Calculated properties

## Hf7CuAl (space group Cmmm, orthorhombic)
r²SCAN results
total magnetic moment: 0.00 μB per formula unit

## Cu2CrSiO5 (space group P4/nmm, tetragonal)
r²SCAN results
remark: another spin order may be lower
total magnetic moment: 2.00 μB per formula unit